Computed values

P-type conduction in zirconium pentatelluride [Cmcm] was studied in r2SCAN + spin-orbit coupling (remark: The undoped crystal's own electrons and holes change the coefficient by 10 μV/K or more up to 10¹⁹ per cm³ at 300 K, up to 10²⁰ at 600 K and up to 10²⁰ at 900 K, and the second set's often at heavier doping and lower temperature too. Those values, of which some even have their sign reversed, hang on the gap, and on giving electrons and holes the same relaxation time. r2SCAN usually makes a gap too narrow. HSE06 gives these bands a gap of 0.07 eV), where its Seebeck coefficient at 900 K and a carrier concentration of 1e+18 cm⁻³ equals -29 μV/K, its Seebeck coefficient at 900 K and a carrier concentration of 1e+20 cm⁻³ equals 85 μV/K and its Seebeck coefficient at 900 K and a carrier concentration of 1e+21 cm⁻³ equals 55 μV/K.
hafnium(IV) oxide [Pca21] (+1% strain applied along the [100] axis) was studied in hybrid DFT (HSE06), where its computed bandgap equals 6.10 eV. Measurements on unstrained HfO2 (phase not stated) find a band gap of 5.8 eV (approximate).
Within r2SCAN+U, ZnIn2VO6 [P1] is found to have a conduction-band density-of-states effective mass of 1.8 mₑ, an effective conduction band density of states (300 K) of 5.9e+19 cm^-3, an E(next same-spin CB) − E(lowest CB) of 0.32 eV, a separation between the spin-up and spin-down conduction band minima of 0.51 eV, a hole effective mass mh* of 5.7 mₑ and an effective hole mass for density of states calculations of 5.7 mₑ.
Rb3AgS2 [Ibam] was studied in r2SCAN+rVV10, where its n(Rb 4p) per atom summed over filled states equals 6.0, its occupied Rb 4p band center relative to the valence band maximum equals -10.75 eV, its n(Ag 4d) per atom summed over filled states equals 9.8, its occupied Ag 4d band center relative to the valence band maximum equals -3.04 eV, its n(S 3p) per atom summed over filled states equals 5.3 and its occupied S 3p band center relative to the valence band maximum equals -0.90 eV.
ZnIn4P4Se [R3m] ((0001)-plane biaxial strain: +2.4%) was studied in DFT (LDA), where its computed bandgap equals 0.32 eV.
CaPdAg3 [P21/m] was studied in DFT (r2SCAN), where its imaginary part of the interband dielectric function at 0.5 eV equals 56, its imaginary part of the interband dielectric function at 0.75 eV equals 38, its imaginary part of the interband dielectric function at 1 eV equals 28, its imaginary part of the interband dielectric function at 1.25 eV equals 17, its imaginary part of the interband dielectric function at 1.5 eV equals 11 and its imaginary part of the interband dielectric function at 2 eV equals 6.9.
CaMoF5 [P21/c] was studied in r2SCAN+U, where its magnetic ordering (Curie) temperature equals 3.6 K, its mean-field transition temperature TMF equals 8.6 K, its asymptotic Curie temperature equals 8.6 K, its spin-wave bandwidth equals 2.8 meV, its magnon stiffness equals 2.5 meV Å² and its exchange constant A equals 0.03 pJ/m.
YNiSn [Pnma] was studied in DFT (r2SCAN), where its R at λ = 450 nm equals 43 %, its R at λ = 550 nm equals 42 %, its R at λ = 633 nm equals 48 % and its R at λ = 650 nm equals 49 %.
Within HSE06 + spin-orbit coupling, p-type conduction in Te2Se [P63mc] is found to have a Seebeck coefficient at 300 K and a carrier concentration of 1e+18 cm⁻³ of 589 μV/K, a Seebeck coefficient at 300 K and a carrier concentration of 1e+19 cm⁻³ of 394 μV/K, a Seebeck coefficient at 300 K and a carrier concentration of 1e+20 cm⁻³ of 221 μV/K and a Seebeck coefficient at 300 K and a carrier concentration of 1e+21 cm⁻³ of 78 μV/K.
Co2Mn3Sn(PO4)6 [P1] was studied in r2SCAN+U, where its hole effective density of states (Nv) at 300 K equals 9.1e+19 cm^-3, its E(VB) − E(VB−1) in the spin channel of the valence-band maximum equals 0.20 eV and its absolute VBM↑–VBM↓ separation equals 1.04 eV.
Mn_Mg in SrMgP3O2N5 [P21/c] (under the most favorable growth conditions for the defect) was studied in r2SCAN with HSE06 band edges, where its defect formation energy of the -1 charge state for EF at the valence band edge equals 5.84 eV, its defect formation energy of the -2 charge state for EF at the valence band edge equals 11.84 eV and its defect formation energy of the -3 charge state for EF at the valence band edge equals 16.66 eV.
Within PBE0, A-lanthanum sesquioxide is found to have a lattice parameter a of 3.921 Å and a lattice constant c of 6.137 Å. Measurements on it find a = 3.938, c = 6.136 Å (hexagonal, precipitate in Ti alloy).
Within DFT (r2SCAN), La2C2Cl [C2/c] is found to have an average interband ε₂ between 800 and 2500 nm of 8.5.
SrFeF4 [I4/mcm] was studied in r2SCAN+U, where its B/G ratio equals 2.66, its longitudinal sound velocity equals 5.03 km s⁻¹, its transverse sound velocity equals 2.52 km s⁻¹, its Debye sound velocity vD equals 2.82 km s⁻¹, its Debye characteristic temperature equals 343 K and its glass limit of κ_lat equals 0.93 W/(m·K).
Within DFT (r2SCAN), Mg8Ti3TaCO7N4 [P3m1] is found to have a bandwidth of hyperbolic dispersion of 0.39 eV, a chroma of 8, a color coordinate L* of 39, a red–green coordinate a* of -1, a solar absorptivity of a planar surface of 60 % and a light transmittance τv of a layer of thickness 200 nm under daylight illumination of 6 %.
Within DFT (r2SCAN), Ca4LaAg2 [P21/m] is found to have a formation energy from the elements of -0.11 eV/atom.
Within hybrid DFT (HSE06), Ba6ZrO8 [Fm-3m] (temperature: 300) is found to have a κL,c (300 K, BTE, HSE06) of 1.67 W/(m·K).
Ba3Au9Sn2 [Immm] was studied in DFT (r2SCAN), where its ρλ along the worst axis equals 31.1 ×10⁻¹⁶ Ω m².
Within HSE06 + spin-orbit coupling, SrAg2GeSeS3 [P1] is found to have a thermoelectric power of the undoped crystal at 600 K of -260 μV/K and a thermoelectric power of the undoped crystal at 900 K of -160 μV/K.
Ba2InTaO6 [Fm-3m] was studied in DFT (r2SCAN), where its bulk modulus equals 160 GPa.
P-type conduction in Sr2PO3N [Pnma] was studied in HSE06 + spin-orbit coupling, where its Seebeck coefficient at 600 K and a carrier concentration of 1e+18 cm⁻³ equals 709 μV/K, its Seebeck coefficient at 600 K and a carrier concentration of 1e+19 cm⁻³ equals 510 μV/K, its Seebeck coefficient at 600 K and a carrier concentration of 1e+20 cm⁻³ equals 312 μV/K and its Seebeck coefficient at 600 K and a carrier concentration of 1e+21 cm⁻³ equals 116 μV/K.
Cu3CS4 [I-42m] (-1% strain applied along the [001] axis) was studied in DFT (r2SCAN), where its strain energy equals 0.333 meV atom⁻¹ and its tension-positive uniaxial stress equals -0.756 GPa.
PtCu4Si [C2/m] was studied in DFT (r2SCAN), where its optical absorption per unit volume of a small spherical particle in water between 400 and 700 nm equals 24 μm²/μm³ and its optical absorption per unit volume of a small spherical particle in water between 700 and 1350 nm equals 3.7 μm²/μm³.
Within r2SCAN+rVV10, PbSnNb2S4 [P3m1] (spin-restricted) is found to have a V/N of 21.3 Å3/atom.
Within DFT (r2SCAN), La2MgGeO6 [R-3] is found to have an averaged La self-IFC of 183 N/m, an averaged Mg self-IFC of 203 N/m, an averaged Ge self-IFC of 439 N/m and an averaged O self-IFC of 191 N/m.
LaMg2 [P6/mmm] was studied in DFT (r2SCAN), where its hyperbolic spectral bandwidth Δ(ħω) equals 0.00 eV and its average interband ε₂ between 800 and 2500 nm equals 45.
Within r2SCAN+rVV10, Ta2PdSe4S2 [C2/m] is found to have a zz component of the Ta electric-field-gradient tensor in its principal axis system of 12.3 ×10²¹ V/m², an asymmetry parameter η of the Ta EFG tensor of 0.95, a Ta quadrupolar coupling magnitude of 944 MHz, a position of the highest-frequency peak in the tantalum NQR spectrum of 182 MHz, a zz component of the S electric-field-gradient tensor in its principal axis system of 6.02 ×10²¹ V/m² and an asymmetry parameter η of the S EFG tensor of 0.26.
Sr4Mn3O8Cl2 [I4/mmm] was studied in r2SCAN+U, where its Bader partial charge averaged over Sr sites equals 1.61 e, its Bader partial charge averaged over Mn sites equals 1.86 e, its Bader partial charge averaged over O sites equals -1.30 e and its Bader partial charge averaged over Cl sites equals -0.82 e.
Within DFT-PBEsol, MgZn4SSe4 [I-4m2] is found to have a single-crystal elastic constant C13 of 52.31 GPa, a single-crystal elastic constant C33 of 86.51 GPa, a single-crystal elastic constant C44 of 32.46 GPa, a Poisson's ratio (Voigt–Reuss–Hill average) of 0.324, a polycrystalline P-wave velocity of 4.544 km s⁻¹ and a polycrystalline transverse sound velocity of 2.320 km s⁻¹.
NaYMgWO6 [P21] was studied in DFT (r2SCAN) (remark: signs depend on the cell's orientation), where its piezo coefficient d34 equals 6.7 pC/N and its piezo coefficient d36 equals -0.2 pC/N.
Mn3Be3C [Fd-3m] was studied in DFT (r2SCAN), where its net magnetization equals 0.66 μB/atom.
Sc4ZrAg [P4/mmm] was studied in r2SCAN+SOC, where its D(E) averaged from about 0.2 eV below to about 0.2 eV above EF equals 1.389 states/eV per atom.